Simulation summary

We ran r2SCAN on Al4 As4 Se1 Zn1 (R3m, No. 160) (T/K = 300) and found that its median free path of the heat carriers is 110 nm, its median phonon group velocity (heat-carrying modes) is 2.7 km s⁻¹ and its κ-weighted median phonon relaxation time is 42 ps.
We ran HSE06 on double perovskite LiLa2NbO6 (strained +4.5% in shear between [001] and [010]) and found that its lowest Γ-point phonon frequency excluding acoustic modes (imaginary reported as negative) is 63.83 1/cm.
We ran r2SCAN on the 119Sn Mössbauer spectrum of ZnRhSnS4 (Imma) and found that its ΔEQ(Sn) is 0.53 mm/s, its zz component of the Sn electric-field-gradient tensor in its principal axis system is -6.39 ×10²¹ V/m² and its tin electric field gradient (EFG) asymmetry parameter is 0.01.
When C5H4N2O4Zn (P2_1/c, No. 14) is calculated with r2SCAN+rVV10, the bulk elastic modulus is 33 GPa.
When Ru2HfSb (P4/mmm) is calculated with r2SCAN, the free-carrier plasma energy without interband screening is 3.78 eV, the minimum Drude plasma frequency over polarization directions is 2.74 eV, the lowest plasmon excitation energy is 21.74 eV, the solar energy absorption of an opaque layer is 50 %, the visible light transmission (VLT) through a 10 nm film is 21 % and the hyperbolic bandwidth is 0.07 eV.
When C2 Ni1 Sc1(111) surface (P4/nmm, No. 129) (outermost layer C, subsurface ScC) is calculated with r2SCAN, the vertical relaxation of surface carbon (negative towards the centre of the slab) is -0.19 Å.
We ran r2SCAN on Ta2 Ti1(301) surface (P4_2/mnm, No. 136) and found that its WF is 3.75 eV.
We ran r2SCAN on Ag1 Cu2 Mg1 Sc4 (R-3m, No. 166) and found that its free-carrier plasma energy without interband screening is 3.83 eV, its minimum Drude plasma frequency over polarization directions is 3.50 eV, its lowest plasmon excitation energy is 12.47 eV, its localized surface plasmon resonance quality factor −ε1/ε2 at 633 nm is 0.09, its solar energy absorption of an opaque layer is 44 % and its visible light transmission (VLT) through a 10 nm film is 39 %.
We ran r2SCAN with HSE06 band edges on HfPd3 on AlAs(001) (remark: this method failed its lab check) and found that its φBn is 0.97 eV and its φBp is 1.02 eV.
When C11H10N2O3 (P2_1/m, No. 11) is calculated with HSE06, the calculated minimum vertical gap between the valence and conduction bands is 2.88 eV and the calculated SOC-corrected band gap is 2.73 eV.
We ran HSE06 on Nb_Si in Cu2 Hg1 Se4 Si1 (Pmn2_1, No. 31) (on 1 of 4 sublattice sites) and found that its calculated electronic gap between occupied and empty levels is 0.688 eV, its net spin magnetic moment per cell is 1 μ_B and its largest single-site spin moment (m_max) is 0.664 μ_B.
When radium fluoride (Fm-3m, No. 225) is calculated with r2SCAN, the electron effective mass mn* (density of states) is 0.43 m_e, the CB effective density of states at room temperature is 7.1e+18 cm^-3, the spacing of the two lowest CBs is 3.73 eV, the hole effective mass mp* is 4.9 m_e, the valence band DOS mass is 25 m_e and the 300 K effective density of valence-band states NV is 3.1e+21 cm^-3.